{"compound": "Rb(H₂S)(SH)", "space_group": "P1̄", "method": "r²SCAN+rVV10", "conduction-band effective mass at 22° from [111] [m0]": 0.29, "conduction-band effective mass at 19° from [11̄1̄] [m0]": 0.44, "conduction-band effective mass at 12° from [111̄] [m0]": 0.48}
{"compound": "AgH₂Cl₄", "space_group": "P1̄", "method": "r²SCAN+rVV10", "electron mass 5° off the a-axis [m0]": 4.3, "conduction-band effective mass at 4° from [011̄] [m0]": 5.4}